Simulation summary

r²SCAN+U gives orthorhombic FeLa3O6 (Cmc21, orthorhombic) a frequency of the highest phonon mode of 642 cm⁻¹, a phonon band center of 285 cm⁻¹, a Debye temperature Θ_D based on the mean phonon frequency ⟨ω⟩ of 548 K, a width of the largest phonon bandgap of 28 cm⁻¹, a zero-point energy (ZPE) of 53.1 meV atom⁻¹ and a constant-volume specific heat capacity at 298 K of 0.366 kJ/(kg K).
r2SCAN predicts that Zr5InPb3 (P63/mcm) has a frequency of the highest phonon mode of 230 cm⁻¹, a phonon band center of 128 cm⁻¹, a Debye temperature Θ_D based on the mean phonon frequency ⟨ω⟩ of 246 K, a width of the largest phonon bandgap of 0 cm⁻¹, a zero-point energy (ZPE) of 23.9 meV atom⁻¹ and a constant-volume specific heat capacity at 298 K of 0.182 kJ/(kg K).
r²SCAN+U gives orthorhombic Cr2MgO6 (Amm2, orthorhombic) a frequency of the highest phonon mode of 1110 cm⁻¹, a highest zone-center longitudinal optical phonon frequency of 1110 cm⁻¹, a phonon band center of 435 cm⁻¹, a Debye temperature Θ_D based on the mean phonon frequency ⟨ω⟩ of 834 K, a width of the largest phonon bandgap of 226 cm⁻¹ and a zero-point energy (ZPE) of 80.9 meV atom⁻¹.
r2SCAN predicts that 6H-Ir2YBa3O9 (remark: may be too low, without LO-TO splitting) has a frequency of the highest phonon mode of 788 cm⁻¹.
r2SCAN predicts that rhombohedral BiCaF6 (R-3, rhombohedral) (remark: may be too low, without LO-TO splitting) has a frequency of the highest phonon mode of 529 cm⁻¹.